At the r²SCAN level, Y₂Cu₃AlGe₄ (space group P4̄m2) shows a ΔE_hull of 47 meV/atom, a cohesive energy of 4.40 eV atom⁻¹, an electronic DOS g(E_F) of 0.11 per eV per atom, a bare Sommerfeld coefficient of 2.7 mJ/(mol K²) and a ρ of 6.59 g/cm3.

According to r²SCAN, FeCo₄Al (space group C2/m) has a ΔE_hull of 58 meV/atom, a cohesive energy of 4.73 eV atom⁻¹, an electronic DOS g(E_F) of 0.73 per eV per atom, a bare Sommerfeld coefficient of 10.38 mJ/(mol K²) and a ρ of 7.72 g/cm3.